Simulation summary

* BeSO4 (space group I-4): PET-OMat (a learned potential that was trained on PBE), at its own relaxed structure and not DFT's unit-cell volume (Z = 2) 147.7 Å³
* SbNbBi2I2 (space group P-6m2): PBE+D3(BJ) unit cell volume (6 atoms) 170.5 Å³
* CoPtNi2 (space group P4mm): DFT (PBEsol) volume of the conventional unit cell 46.93 Å³, number of formula units Z 1, volume per atom 11.73 Å³
* CaMo2O4 (space group Fd-3m): r²SCAN+U+rVV10 unit cell volume (Z = 8) 757.1 Å³, volume per atom 13.52 Å³
* Sr2AgAu2 (space group P4/mbm): DFT (r2SCAN) unit cell volume (10 atoms) 271.4 Å³, volume per atom 27.14 Å³
* MgBi2F12 (space group P-1): r²SCAN+rVV10 unit cell volume 198.0 Å³, number of formula units Z 1, volume per atom 13.20 Å³
* MgSc2ZrO6 (space group P21/c): MACE-MPA-0 (machine-learned potential) cell volume V (Z = 2) 228.8 Å³
* TiTa2Ge6 (space group C222): PET-OMat-S (machine-learned potential) volume of the conventional unit cell 294.1 Å³, number of atoms in the cell 18
* HfTiRuIr (space group F-43m): DFT (r2SCAN) cell volume 254.9 Å³, number of atoms in the cell 16
* Au2B2S2TeSe (space group C2): DFT (PBEsol) unit cell volume 293.2 Å³, number of formula units Z 2, volume per atom 18.33 Å³
* Ni2CuIn (space group Fm-3m): DFT (LDA) cell volume (16 atoms) 198.2 Å³
* La2CdO4 (space group Cmce): DFT (PBEsol) cell volume V (Z = 4) 443.4 Å³, volume per atom 15.84 Å³
* Hf2O (space group P-3m1): DFT (r2SCAN) cell volume V 45.63 Å³, number of formula units Z 1
* Nb11V (space group Cmmm): DFT (PBEsol) unit cell volume 411.9 Å³, number of atoms in the cell 24
* AgGaO2 (space group I-42d): hybrid DFT (HSE06) cell volume (16 atoms) 219.2 Å³
* ZrTi3B8 (space group P6/mmm): PET-OMat-S (machine-learned potential) unit-cell volume (12 atoms) 108.5 Å³
* Ta2V2N3 (space group Fmmm): PET-OMat-S (machine-learned potential) volume of the unit cell (Z = 4) 304.0 Å³, volume per atom 10.86 Å³
* Mg2Cl3Br (space group P-6m2): DFT (PBEsol) unit cell volume 159.1 Å³, number of formula units Z 1
* Nd2Ti2O7 (space group P21): HSE06+D3 cell volume (Z = 4) 527.6 Å³
* SnO2 (space group Pnma): SevenNet-0 (machine-learned potential) cell volume V (Z = 4) 146.1 Å³
* In4P2AsN (space group R3m): DFT (PBE) cell volume V (hexagonal axes) 587.4 Å³, number of atoms in the cell 24, volume per atom 24.47 Å³
* Ti5Ru7Sb3 (space group R3m): DFT (r2SCAN) unit cell volume (hexagonal axes, Z = 3) 709.6 Å³, volume per atom 15.77 Å³
* FeCoPd (space group I4mm): EAM (force field) (remark: doubtful: it relaxed to a cell whose proportions differ from the given one's by over 8%) unit cell volume (Z = 2) 75.71 Å³
* Zr2Pd4Pt (space group C2/m): DFT (r2SCAN) cell volume V (14 atoms) 231.6 Å³